calcium titanium oxide (Ca2TiO4) in Fd-3m / r2SCAN meta-GGA / shear modulus 64 GPa / E-modulus 166 GPa
Fe5P6TeO24 in P1 / r2SCAN+U / elastic stiffness constant C44 44.9 GPa / elastic stiffness constant C55 45.6 GPa / elastic stiffness constant C66 46.0 GPa / elastic stiffness constant C14 6.1 GPa / elastic stiffness constant C15 -7.4 GPa / elastic stiffness constant C16 -2.7 GPa
IrCu11 in C2/m / r2SCAN meta-GGA / formation enthalpy 0.03 eV atom⁻¹
YbAgO2 in R-3m, (01-12) surface, ending in O over YbAg, from the bulk band edges / r2SCAN meta-GGA / surface ionization energy 5.07 eV
ordered CuBSe0.5S1.5 in C2, (20-1) facet, S-terminated, with B beneath and, on the other side, Cu-terminated, with S beneath / r2SCAN meta-GGA / mean surface energy γ 0.53 J/m^2 / unoccupied surface-state depth (Ec − Ess) 0.12 eV / mean direction-averaged surface stress (tensile positive) -0.6 N/m
scandium silver silicide (Sc2AgSi3) in Fmmm / r2SCAN meta-GGA / worst-axis ρ0λ 30.8 ×10⁻¹⁶ Ω m²
MgPb2SnSe4 in C2/m, at 1 GPa / M06-HF / calculated minimum vertical band gap 4.776 eV
NiPt in I4/mmm / HSE06 hybrid DFT / calculated energy gap 0.00 eV; vs lab value: Pt0.5Ni0.5 (alloy, disordered fcc, Fm-3m): band gap 0 eV (a metal, no gap)